- tetragonal Li2AgPS4 in I-42m: EV93 direction-averaged optical dielectric constant 4.754, static refractive index n(0) averaged over directions 2.180, linear birefringence (e-ray index minus o-ray index) -0.192
- Ba2Y2O5 in P4/mmm, holes: r²SCAN+SOC peak thermoelectric power factor per relaxation time at 300 K 7.4 ×10¹⁰ W/(m K² s), peak thermoelectric power factor per relaxation time at 600 K 29 ×10¹⁰ W/(m K² s), peak thermoelectric power factor per relaxation time at 900 K 47 ×10¹⁰ W/(m K² s)
- orthorhombic Mg3Zn9Ga2 in Immm: r2SCAN meta-GGA principal component of the electric field gradient at the gallium site 0.84 ×10²¹ V/m², electric field gradient asymmetry η at the gallium nucleus 0.70, modulus of the gallium nuclear quadrupole coupling e²Qq/h 3.46 MHz, highest-frequency Ga NQR line 1.87 MHz
- tetragonal Fe2RhIr in P4/mmm: r2SCAN meta-GGA Fermi-level DOS projected onto Fe 3d orbitals (per eV per Fe atom) 0.18, Fermi-level DOS projected onto Rh 4d orbitals (per eV per Rh atom) 0.40, Fermi-level DOS projected onto Ir 5d orbitals (per eV per Ir atom) 0.19
- rhombohedral Sr3CoScO6 in R-3c: r²SCAN+SOC VB spin splitting 0.00 meV, valence-band spin-splitting constant 0.00 eV Å, conduction-band spin splitting Δc 0.00 meV, coefficient α of the linear-in-k spin splitting in the conduction band 0.00 eV Å
- clinopyroxene magnesium metagermanate in C2/c: r2SCAN meta-GGA VBM shift per unit temperature at 300 K excluding lattice expansion 0.43 meV/K, fixed-lattice zero-point renormalisation of the valence band edge 340 meV, electron–phonon renormalisation of the valence band maximum at 300 K with fixed lattice parameters 403 meV
- LaLuO3 in Pnma, F on O's site, site 4c at 0.45 0.25 0.62: HSE06 hybrid DFT (remark: further charges may be stable) trap level Et − Ev (1+/1−) 5.37 eV, trap depth Ec − Et (1+/1−) 0.99 eV
- orthorhombic Ag2SbTe3 in Immm: r²SCAN+rVV10 stiffness coefficient c44 16.5 GPa, stiffness coefficient c55 32.9 GPa, stiffness coefficient c66 17.5 GPa
- I4/mmm Bi2O2Se(101) on P63/mmc SrAgP(0001): r²SCAN+rVV10 separation work 0.98 J m-2, shortest interfacial contact distance 2.36 Å
- rhombohedral Fe2Co2Al in R-3m: r2SCAN meta-GGA maximum on-site magnetic moment 2.84 μB, saturation magnetization 1.71 T, magnitude of the spin polarisation of the Fermi-level density of states 24 %, energy advantage of parallel spin alignment over the best alternative arrangement 178 meV per magnetic atom
- tetragonal Al2GeS in I-42d: r²SCAN+rVV10 max. principal κL (300 K, BTE, r2SCAN) 17.98 W/(m K)
- tetragonal Ca2Pd4SnSi3 in P-4m2: r2SCAN meta-GGA reflectance at 450 nm 54 %, reflectance at 550 nm 68 %, reflectance at 633 nm 70 %, reflectance at 650 nm 71 %
- tetragonal CaFe2C2 in I4/mmm: HSE06 hybrid DFT computed band gap 0.00 eV
- rhombohedral Ti3Nb3SbTe13 in R3m: HSE06 hybrid DFT computed band gap 0.91 eV
- tetragonal Cu2GeS4 in I-42m: DFT (PBEsol) cell volume per atom 18.6 Å3/atom
- zinc-blende magnesium monosulfide, single point on the r2SCAN geometry: G₀W₀@PBE computed band gap 5.20 eV
- monoclinic La4AuTeSe2 in P2/m: r²SCAN+rVV10 cell volume per atom 30.1 Å3/atom
- K3YbSi2O7 in P63/mcm: HSE06 hybrid DFT computed min. direct gap 4.55 eV
- BaAgAuSb2 in P4/nmm: r²SCAN+rVV10 mean imaginary dielectric constant ε₂ due to interband transitions at wavelengths of 800 to 2500 nm 13
- tetragonal La2MgPd3Si4 in P-4m2: r2SCAN meta-GGA La 5d orbital occupancy per atom 2.3, centroid of the occupied La 5d PDOS (EF = 0) -2.52 eV, La 4f orbital occupancy per atom 0.2, centroid of the occupied La 4f PDOS (EF = 0) -1.80 eV, Pd 4d orbital occupancy per atom 9.2, centroid of the occupied Pd 4d PDOS (EF = 0) -3.92 eV
- tetragonal HfO2 (001) with a η′-Cu6Sn5 (001) overlayer: r²SCAN+rVV10 shortest interfacial contact distance 1.98 Å, dipole potential step across the interface 0.373 eV
- hexagonal MgZrAl in P-62m: r2SCAN meta-GGA real part of the dielectric function at 633 nm 3.1, imaginary permittivity ε″ at 633 nm 23
- monoclinic TiPoO4 in Cc: r²SCANh computed band gap 3.57 eV
- 3R-molybdenum sulfoselenide, hydrogen interstitial defect: DD-RSH-CAM trap level Et − Ev (1+/0) 1.03 eV, trap depth Ec − Et (1+/0) 0.31 eV, trap level Et − Ev (0/1−) 1.16 eV, trap depth Ec − Et (0/1−) 0.19 eV
- Ca2AsF in Pmmn: HSE06 hybrid DFT computed band gap 1.75 eV
- orthorhombic KTlAgCl4 in Cmcm: r²SCAN+rVV10 interband ε2 at 0.5 eV 13, interband ε2 at 0.75 eV 11, interband ε2 at 1 eV 6.3, interband ε2 at 1.25 eV 1.9, interband ε2 at 1.5 eV 1.4, interband ε2 at 2 eV 1.7
- rhombohedral CsZn2(BO3)Cl2 in R32: HSE06 hybrid DFT computed min. direct gap 5.96 eV, bandgap calculated with spin–orbit coupling (SOC) 5.57 eV, density ρ 3.11 g/cc, decomposition energy ΔEd (compound minus competing phases) -17 meV/atom
- tetragonal CaY2Pd in P4/mmm, (110) slab, 5.0 Å thin film: r2SCAN meta-GGA specific surface energy 0.78 J m-2
- monoclinic Pd2Zn6Al in C2/m: r2SCAN meta-GGA density of states at the Fermi level 0.29 per eV per atom
- orthorhombic antimony(III) oxide fluoride (SbOF) in Pnma: r²SCAN+rVV10 Sb 5s orbital occupancy per atom 1.6, DOS-weighted average of E − E_VBM over occupied Sb 5s states -5.84 eV, Sb 5p orbital occupancy per atom 1.4, DOS-weighted average of E − E_VBM over occupied Sb 5p states -3.73 eV, O 2p orbital occupancy per atom 5.0, DOS-weighted average of E − E_VBM over occupied O 2p states -3.31 eV
- tetragonal MgNiP in P4/nmm: r2SCAN meta-GGA density of states at the Fermi level 0.49 per eV per atom
- rhombohedral Pt6Ga8Ge in R-3: r2SCAN meta-GGA unscreened Drude plasma frequency ħω_p 4.61 eV, lowest principal unscreened plasma frequency 3.18 eV, lowest volume plasmon energy Ep 15.15 eV, opaque-surface solar absorptance α_sol 42 %, daylight transmittance of a 10 nm film 18 %, width of the energy range where the principal components of Re ε differ in sign 0.00 eV